r2SCAN meta-GGA predicts that MgAg₂V₂F₁₄ (C2/m) has a magnetic moment of 0.00 μB per formula unit. r2SCAN meta-GGA gives Ca₂Ta₂C₃ (C2/m) (remark: the magnetic order is undecided) a magnetic moment of 0.40 μB/formula unit. GGA-PBE gives iron monoaluminide (FeAl) (Pm3̄m) a total magnetic moment of 0.7 μB/formula unit. r2SCAN meta-GGA predicts that RbZn₂F₆ (P3̄1m) has a M_tot per f.u. of 1.00 μ_B. r2SCAN meta-GGA gives KNpV₂O₈ (C2/m) a net magnetic moment of 2.00 μB per formula unit. r²SCAN+rVV10 gives indium oxychloride (InOCl) (R3m) a total magnetic moment of 0.00 μB/formula unit. HSE06 hybrid DFT predicts that LiSCN (Pnma) has a M_tot per f.u. of 0.00 μ_B. r2SCAN meta-GGA gives NaNi₂SnTe₂ (P6̄m2) a magnetic moment per formula unit of 0.00 μB.